Crystal, Space group, Theory, Result
Na3 Se4 V1, "P-42_1c, #114", GGA-PBE, unit-cell volume 408.6 Å³; number of atoms in the cell 16
Al1 Nb1 O4, "I4_1md, #109", PBEsol0+SOC, unit-cell volume 241.4 Å³; number of formula units Z 4; volume per atom 10.06 Å³
C2 V2 Zr1, "Immm, #71", r2SCAN+SOC, unit-cell volume (10 atoms) 123.2 Å³; volume per atom 12.32 Å³
Ti1 W1 Zr1, "Imma, #74", GGA-PBEsol, unit-cell volume 216.9 Å³; number of atoms in the cell 12
Hf2 O6 Sn1, "C222, #21", GGA-PBEsol, unit-cell volume (Z = 2) 433.2 Å³; volume per atom 24.07 Å³
O5 P1 Ta1, "P4/nmm, #129", LAK, unit-cell volume 168.1 Å³; number of atoms in the cell 14
B1 C1 Sc1, "P6_3/mmc, #194", r²SCAN, unit-cell volume 53.61 Å³; number of formula units Z 2; volume per atom 8.936 Å³
SbGa4As5, Cm, GFN1-xTB (tight binding), unit-cell volume (20 atoms) 474.0 Å³